formula; symmetry; theory; remark; result
Ca5P8; C2/m; HSE06 with spin–orbit coupling; -; undoped Seebeck coefficient (900 K) -438 μV/K
Ba₂SrAl₂As₄; C2/m, #12; r2SCAN with spin–orbit coupling; The undoped crystal's own electrons and holes change the coefficient by 10 μV/K or more up to 10¹⁸ per cm³ at 600 K and up to 10¹⁹ at 900 K, and the second set's often at heavier doping and lower temperature too. Those values, of which some even have their sign reversed, hang on the gap, and on giving electrons and holes the same relaxation time. r2SCAN usually makes a gap too narrow. HSE06 gives these bands a gap of 0.76 eV; "undoped Seebeck coefficient (300 K) -311 μV/K; undoped Seebeck coefficient (600 K) -179 μV/K; undoped Seebeck coefficient (900 K) -146 μV/K"
stannous oxide; Pca2₁, #29; r2SCAN with spin–orbit coupling; -; undoped Seebeck coefficient (900 K) -338 μV/K
CaAuBi; F4̄3m, #216; r2SCAN with spin–orbit coupling; The undoped crystal's own electrons and holes change the coefficient by 10 μV/K or more up to 10²⁰ per cm³ at 300 K, up to 10²⁰ at 600 K and up to 10²⁰ at 900 K, and the second set's often at heavier doping and lower temperature too. Those values, of which some even have their sign reversed, hang on the overlap, and on giving electrons and holes the same relaxation time. r2SCAN can close a real gap. HSE06 gives these bands no gap; "undoped Seebeck coefficient (300 K) -33 μV/K; undoped Seebeck coefficient (600 K) -56 μV/K; undoped Seebeck coefficient (900 K) -68 μV/K"
ordered Mg₀.₈Hg₀.₂S; R3m, #160; r2SCAN with spin–orbit coupling; -; undoped Seebeck coefficient (900 K) -517 μV/K
CaCuP; P6₃/mmc, #194; HSE06 with spin–orbit coupling; -; "undoped Seebeck coefficient (300 K) 348 μV/K; undoped Seebeck coefficient (600 K) 177 μV/K; undoped Seebeck coefficient (900 K) 123 μV/K"
K₄ZnAs₂; R3̄m, #166; HSE06 with spin–orbit coupling; -; undoped Seebeck coefficient (900 K) -705 μV/K
Ba₃Si₂As₄; C2/c, #15; r2SCAN with spin–orbit coupling; The undoped crystal's own electrons and holes change the coefficient by 10 μV/K or more up to 10¹⁹ per cm³ at 900 K, and the second set's often at heavier doping and lower temperature too. Those values hang on the gap, and on giving electrons and holes the same relaxation time. r2SCAN usually makes a gap too narrow. HSE06 gives these bands a gap of 1.32 eV; "undoped Seebeck coefficient (600 K) -608 μV/K; undoped Seebeck coefficient (900 K) -460 μV/K"
Ag₂HgSiS₄; Pmn2₁, #31; HSE06 with spin–orbit coupling; -; "undoped Seebeck coefficient (a, 900 K) -476 μV/K; undoped Seebeck coefficient (b, 900 K) -720 μV/K; undoped Seebeck coefficient (c, 900 K) -784 μV/K"
ordered Hg₀.₅Zn₀.₅Te; I4̄2d, #122; r2SCAN with spin–orbit coupling; The undoped crystal's own electrons and holes change the coefficient by 10 μV/K or more up to 10¹⁸ per cm³ at 600 K and up to 10¹⁹ at 900 K, and the second set's often at heavier doping and lower temperature too. Those values, of which some even have their sign reversed, hang on the gap, and on giving electrons and holes the same relaxation time. r2SCAN usually makes a gap too narrow. HSE06 gives these bands a gap of 0.79 eV; "undoped Seebeck coefficient (a, 300 K) -496 μV/K; undoped Seebeck coefficient (a, 600 K) -242 μV/K; undoped Seebeck coefficient (a, 900 K) -161 μV/K; undoped Seebeck coefficient (c, 300 K) -486 μV/K; undoped Seebeck coefficient (c, 600 K) -234 μV/K; undoped Seebeck coefficient (c, 900 K) -152 μV/K"
SrPt4P6; C2/c; r2SCAN with spin–orbit coupling; The undoped crystal's own electrons and holes change the coefficient by 10 μV/K or more up to 10¹⁸ per cm³ at 600 K and up to 10¹⁹ at 900 K, and the second set's often at heavier doping and lower temperature too. Those values, of which some even have their sign reversed, hang on the gap, and on giving electrons and holes the same relaxation time. r2SCAN usually makes a gap too narrow. HSE06 gives these bands a gap of 0.84 eV; "undoped Seebeck coefficient (300 K) -225 μV/K; undoped Seebeck coefficient (600 K) -130 μV/K; undoped Seebeck coefficient (900 K) -108 μV/K"
Ag2CdSnTe4; I-42m; r2SCAN with spin–orbit coupling; The undoped crystal's own electrons and holes change the coefficient by 10 μV/K or more up to 10¹⁹ per cm³ at 300 K, up to 10¹⁹ at 600 K and up to 10²⁰ at 900 K, and the second set's often at heavier doping and lower temperature too. Those values, of which some even have their sign reversed, hang on the gap, and on giving electrons and holes the same relaxation time. r2SCAN usually makes a gap too narrow. HSE06 gives these bands a gap of 0.38 eV; "undoped Seebeck coefficient (a, 300 K) -80 μV/K; undoped Seebeck coefficient (a, 600 K) -94 μV/K; undoped Seebeck coefficient (a, 900 K) -80 μV/K; undoped Seebeck coefficient (c, 300 K) -70 μV/K; undoped Seebeck coefficient (c, 600 K) -74 μV/K; undoped Seebeck coefficient (c, 900 K) -38 μV/K"
BeZnSn₂As₄; I4̄, #82; r2SCAN with spin–orbit coupling; The undoped crystal's own electrons and holes change the coefficient by 10 μV/K or more up to 10¹⁸ per cm³ at 900 K, and the second set's often at heavier doping and lower temperature too. Those values hang on the gap, and on giving electrons and holes the same relaxation time. r2SCAN usually makes a gap too narrow. HSE06 gives these bands a gap of 1.09 eV; "undoped Seebeck coefficient (a, 600 K) -312 μV/K; undoped Seebeck coefficient (a, 900 K) -190 μV/K; undoped Seebeck coefficient (c, 600 K) -166 μV/K; undoped Seebeck coefficient (c, 900 K) -9 μV/K"
Sr₂AuAs; Fm3̄m, #225; HSE06 with spin–orbit coupling; -; "undoped Seebeck coefficient (600 K) -97 μV/K; undoped Seebeck coefficient (900 K) -62 μV/K"
Cu₄Al; P2₁3, #198; r2SCAN with spin–orbit coupling; The undoped crystal's own electrons and holes change the coefficient by 10 μV/K or more up to 10²¹ per cm³ at 300 K, up to 10²¹ at 600 K and up to 10²¹ at 900 K, and the second set's often at heavier doping and lower temperature too. Those values hang on the overlap, and on giving electrons and holes the same relaxation time. r2SCAN can close a real gap. HSE06 gives these bands no gap; "undoped Seebeck coefficient (300 K) 4 μV/K; undoped Seebeck coefficient (600 K) 4 μV/K; undoped Seebeck coefficient (900 K) 3 μV/K"
ordered Hg₀.₂₅Cd₀.₇₅Te; I4̄2m, #121; HSE06 with spin–orbit coupling; -; "undoped Seebeck coefficient (600 K) -510 μV/K; undoped Seebeck coefficient (900 K) -332 μV/K"
LaWN3; R3c; HSE06 with spin–orbit coupling; -; undoped Seebeck coefficient (900 K) -203 μV/K
Ti₂ReB₂; P4/mbm, #127; r2SCAN with spin–orbit coupling; The undoped crystal's own electrons and holes change the coefficient by 10 μV/K or more up to 10²¹ per cm³ at 300 K, up to 10²¹ at 600 K and up to 10²¹ at 900 K, and the second set's often at heavier doping and lower temperature too. Those values hang on the overlap, and on giving electrons and holes the same relaxation time. r2SCAN can close a real gap. HSE06 gives these bands no gap; "undoped Seebeck coefficient (300 K) 3 μV/K; undoped Seebeck coefficient (600 K) 6 μV/K; undoped Seebeck coefficient (900 K) 11 μV/K"
AgAsSe₂; R3̄m, #166; HSE06 with spin–orbit coupling; -; "undoped Seebeck coefficient (a, 300 K) -139 μV/K; undoped Seebeck coefficient (a, 600 K) -70 μV/K; undoped Seebeck coefficient (a, 900 K) -49 μV/K; undoped Seebeck coefficient (c, 300 K) 72 μV/K; undoped Seebeck coefficient (c, 600 K) -7 μV/K; undoped Seebeck coefficient (c, 900 K) -27 μV/K"
TmAgTe₂; P4̄2₁m, #113; HSE06 hybrid DFT; -; undoped Seebeck coefficient (900 K) 72 μV/K
NbO2I; Pnma; r2SCAN with spin–orbit coupling; The undoped crystal's own electrons and holes change the coefficient by 10 μV/K or more up to 10¹⁸ per cm³ at 900 K, and the second set's often at heavier doping and lower temperature too. Those values hang on the gap, and on giving electrons and holes the same relaxation time. r2SCAN usually makes a gap too narrow. HSE06 gives these bands a gap of 1.67 eV; "undoped Seebeck coefficient (b, 600 K) -445 μV/K; undoped Seebeck coefficient (b, 900 K) -280 μV/K"
Ca2MgBiN; P4/mmm; HSE06 with spin–orbit coupling; -; "undoped Seebeck coefficient (300 K) 23 μV/K; undoped Seebeck coefficient (600 K) 13 μV/K; undoped Seebeck coefficient (900 K) 5 μV/K"
SnNb₃S₆; P6₃/mcm, #193; r2SCAN with spin–orbit coupling; The undoped crystal's own electrons and holes change the coefficient by 10 μV/K or more up to 10²¹ per cm³ at 300 K, up to 10²¹ at 600 K and up to 10²¹ at 900 K, and the second set's often at heavier doping and lower temperature too. Those values hang on the overlap, and on giving electrons and holes the same relaxation time. r2SCAN can close a real gap. HSE06 gives these bands no gap; "undoped Seebeck coefficient (300 K) 14 μV/K; undoped Seebeck coefficient (600 K) 28 μV/K; undoped Seebeck coefficient (900 K) 40 μV/K"
α-ZrNI; Pmmn; r2SCAN with spin–orbit coupling; -; undoped Seebeck coefficient (900 K) -105 μV/K
Ag₃(SO₄)F; P4̄3m, #215; r2SCAN with spin–orbit coupling; The undoped crystal's own electrons and holes change the coefficient by 10 μV/K or more up to 10¹⁸ per cm³ at 900 K, and the second set's often at heavier doping and lower temperature too. Those values hang on the gap, and on giving electrons and holes the same relaxation time. r2SCAN usually makes a gap too narrow. HSE06 gives these bands a gap of 2.55 eV; undoped Seebeck coefficient (900 K) -493 μV/K
BaIr₂B₂; I4/mmm, #139; r2SCAN with spin–orbit coupling; The undoped crystal's own electrons and holes change the coefficient by 10 μV/K or more up to 10²¹ per cm³ at 300 K, up to 10²¹ at 600 K and up to 10²¹ at 900 K, and the second set's often at heavier doping and lower temperature too. Those values hang on the overlap, and on giving electrons and holes the same relaxation time. r2SCAN can close a real gap. HSE06 gives these bands no gap; "undoped Seebeck coefficient (a, 300 K) 10 μV/K; undoped Seebeck coefficient (a, 600 K) 19 μV/K; undoped Seebeck coefficient (a, 900 K) 23 μV/K; undoped Seebeck coefficient (c, 300 K) -11 μV/K; undoped Seebeck coefficient (c, 600 K) -24 μV/K; undoped Seebeck coefficient (c, 900 K) -37 μV/K"
ScNbCo₂Bi₂; Pmn2₁, #31; r2SCAN with spin–orbit coupling; The undoped crystal's own electrons and holes change the coefficient by 10 μV/K or more up to 10¹⁹ per cm³ at 900 K, and the second set's often at heavier doping and lower temperature too. Those values hang on the gap, and on giving electrons and holes the same relaxation time. HSE06 gives these bands a gap of 1.01 eV; "undoped Seebeck coefficient (a, 600 K) 368 μV/K; undoped Seebeck coefficient (a, 900 K) 186 μV/K; undoped Seebeck coefficient (b, 600 K) -725 μV/K; undoped Seebeck coefficient (b, 900 K) -393 μV/K; undoped Seebeck coefficient (c, 600 K) -196 μV/K; undoped Seebeck coefficient (c, 900 K) -265 μV/K"
Cu₂In₂SeS₃; C2, #5; r2SCAN with spin–orbit coupling; The undoped crystal's own electrons and holes change the coefficient by 10 μV/K or more up to 10¹⁹ per cm³ at 600 K and up to 10²⁰ at 900 K, and the second set's often at heavier doping and lower temperature too. Those values, of which some even have their sign reversed, hang on the gap, and on giving electrons and holes the same relaxation time. r2SCAN usually makes a gap too narrow. HSE06 gives these bands a gap of 1.09 eV; "undoped Seebeck coefficient (best conducting, 300 K) -320 μV/K; undoped Seebeck coefficient (best conducting, 600 K) -181 μV/K; undoped Seebeck coefficient (best conducting, 900 K) -124 μV/K; undoped Seebeck coefficient (second, 300 K) -388 μV/K; undoped Seebeck coefficient (second, 600 K) -159 μV/K; undoped Seebeck coefficient (second, 900 K) -110 μV/K"
Zn₂Sn₂SbP₃; C2, #5; HSE06 with spin–orbit coupling; -; "undoped Seebeck coefficient (600 K) -376 μV/K; undoped Seebeck coefficient (900 K) -229 μV/K"
1T-platinum(IV) sulfide; -; HSE06 with spin–orbit coupling; -; "undoped Seebeck coefficient (a, 600 K) -571 μV/K; undoped Seebeck coefficient (a, 900 K) -331 μV/K; undoped Seebeck coefficient (c, 900 K) -154 μV/K"
CaZnGe; P6₃/mmc, #194; r2SCAN with spin–orbit coupling; The undoped crystal's own electrons and holes change the coefficient by 10 μV/K or more up to 10²⁰ per cm³ at 300 K, up to 10²⁰ at 600 K and up to 10²⁰ at 900 K, and the second set's often at heavier doping and lower temperature too. Those values, of which some even have their sign reversed, hang on the overlap, and on giving electrons and holes the same relaxation time. r2SCAN can close a real gap. HSE06 gives these bands no gap; "undoped Seebeck coefficient (a, 300 K) 0 μV/K; undoped Seebeck coefficient (a, 600 K) 4 μV/K; undoped Seebeck coefficient (a, 900 K) 8 μV/K; undoped Seebeck coefficient (c, 300 K) -112 μV/K; undoped Seebeck coefficient (c, 600 K) -155 μV/K; undoped Seebeck coefficient (c, 900 K) -168 μV/K"
1T-hafnium disulphide; -; HSE06 with spin–orbit coupling; -; "undoped Seebeck coefficient (a, 900 K) -648 μV/K; undoped Seebeck coefficient (c, 900 K) 991 μV/K"